First-principles data

Cs2Ni3S4 (cesium nickel sulfide) [No. 194], Pm atom occupying a Ni lattice site by r²SCAN+rVV10 with HSE06 band edges (remark: 4f levels left out) => trap level Et − Ev (+/0) 1.41 eV, trap depth Ec − Et (+/0) 0.97 eV, trap level Et − Ev (0/-) 2.31 eV
Ca3SeS2 [No. 164], F atom occupying a S lattice site by r²SCAN with HSE06 band edges => trap level Et − Ev (+/0) 3.06 eV, trap depth Ec − Et (+/0) 0.05 eV
Bi4V2O11 (bismuth vanadium oxide) [No. 8], vacancy on the O sublattice, 2a site at (0.92, 0, 0.75) by DD-RSH-CAM (remark: further charges may be stable; The perfect crystal gains by a distortion that a defect or a carrier set off in another calculation, so it is probably unstable at 0 K, and these numbers are for the undistorted form) => trap level Et − Ev (2+/+) 1.55 eV, trap depth Ec − Et (2+/+) 2.88 eV
Cd3SiO5 [No. 129], Cl atom occupying an O lattice site, Wyckoff position 2c at (0.25, 0.25, 0.89) by HSE06 hybrid DFT (remark: further charges may be stable) => trap level Et − Ev (+/0) 2.50 eV, trap depth Ec − Et (+/0) 0.02 eV
InSbSe [No. 6], As atom occupying a Se lattice site, 1a site at (0.6, 0, 0.86) by r²SCAN+rVV10 with HSE06 band edges => trap level Et − Ev (0/-) 0.12 eV, trap depth Ec − Et (0/-) 1.24 eV
Ag2InAlO4 (silver indium aluminum oxide) [No. 164], Si atom occupying an Al lattice site by HSE06 hybrid DFT => trap level Et − Ev (+/0) 1.99 eV, trap depth Ec − Et (+/0) 0.06 eV
MgSiO3 ilmenite, Mg-on-Si antisite defect by r²SCAN with HSE06 band edges (remark: further charges may be stable) => trap level Et − Ev (-/2-) 2.93 eV, trap depth Ec − Et (-/2-) 5.20 eV
TlNdS2 [R-3m], S vacancy by HSE06 hybrid DFT (remark: 4f levels left out) => trap level Et − Ev (2+/+) 1.14 eV, trap depth Ec − Et (2+/+) 1.02 eV, trap level Et − Ev (+/0) 1.38 eV, trap depth Ec − Et (+/0) 0.78 eV
La3YO6 (lanthanum yttrium oxide) [No. 206], vacancy on the O sublattice by r²SCAN with HSE06 band edges (remark: further charges may be stable) => trap level Et − Ev (2+/+) 2.84 eV, trap depth Ec − Et (2+/+) 1.69 eV, trap level Et − Ev (+/0) 3.94 eV, trap depth Ec − Et (+/0) 0.58 eV
BaSr2As2 [P-3m1], interstitial H by HSE06 hybrid DFT => trap level Et − Ev (+/-) 1.10 eV, trap depth Ec − Et (+/-) 0.92 eV
beta-Li3TaO4, vacancy on the O sublattice, crystallographic site 8f, atomic coordinates (0.2, 0.12, 0.37) by HSE06 hybrid DFT (remark: further charges may be stable) => trap level Et − Ev (-/2-) 5.57 eV, trap depth Ec − Et (-/2-) 0.64 eV
wolframite-type GaTaO4 [No. 13], Ta self-interstitial by DD-RSH-CAM => trap level Et − Ev (0/-) 5.23 eV, trap depth Ec − Et (0/-) 1.12 eV, trap level Et − Ev (-/2-) 5.62 eV, trap depth Ec − Et (-/2-) 0.73 eV, trap level Et − Ev (2-/3-) 5.87 eV, trap depth Ec − Et (2-/3-) 0.49 eV